Simulation summary

Formula  Symmetry  Functional  Result
Ba4Y2Cu6NiO15  Cm  r²SCAN+U  nearest-neighbour bond length d(Cu–O) 1.82 angstrom; nearest-neighbour bond length d(Ni–O) 1.92 angstrom; nearest-neighbour bond length d(Y–O) 2.36 angstrom; nearest-neighbour bond length d(Ba–O) 2.73 angstrom
Ag12 Pd5 Sr2  #166  DFT (r2SCAN)  density of electronic states at ε<sub>F</sub> 0.33 per eV per atom
Cu4 In1 Sn1  #216  DFT (r2SCAN)  K<sub>0</sub> 113 GPa
Fe1 Ni2 Ti3  #123  DFT (r2SCAN)  ΔE<sub>f</sub> -0.3 eV atom⁻¹